1. monoclinic Sr2SiS8O28 [P21/c, no. 14]: DFT-r2SCAN electron mass (at 18° from [10−1]) 0.76 m_e, electron mass (along b) 0.78 m_e, electron mass (at 19° from [101]) 0.81 m_e
2. hexagonal RuYP [P-62m, no. 189], 99Ru Mössbauer spectrum: DFT-r2SCAN isomer shift against Ru metal (Ru) -0.53 mm/s, quadrupole coupling (Ru) 0.04 mm/s, field gradient Vzz (Ru) 0.56 ×10²¹ V/m², field gradient's asymmetry (Ru) 0.56
3. monoclinic CsP2AtO8 [C2/m, no. 12]: DFT-r2SCAN mean Bader basin volume (Cs) 37.3 Å³, mean Bader basin volume (P) 3.0 Å³, mean Bader basin volume (At) 13.9 Å³, mean Bader basin volume (O) 17.0 Å³
4. triclinic C27H24FeN2 [P1, no. 1]: r²SCAN+rVV10 electron mass (along a) 2.0 m_e, electron mass (at 21° from the normal to the ac plane) 30 m_e